| compound | symmetry | case | theory | result |
|---|---|---|---|---|
| monoclinic EuCr2O4 | No. 11 | - | r2SCAN+U | formation energy -2.65 eV per atom |
| trigonal Sn2Sb12P7 | No. 147 | - | r²SCAN | share of sunlight that a flat surface absorbs 34 %; plasmonic quality −ε1/ε2 at 633 nm 0.25; reflectance at 633 nm 65 %; transmittance of daylight through a film 10 nm thick 15 %; contrast of the reflectance between polarisations at 633 nm 4 points; ratio of the second-greatest to the greatest of the three principal plasma energies 1 |
| IrSbP | P21/c | element: Sb | r2SCAN, harmonic | root-mean-square displacement of Sb along one axis at 298 K by r2SCAN 0.057 Å |
| tetragonal CaMg4Ag2Ge2 | No. 123 | - | r²SCAN | volume 20.3 Å³ per atom |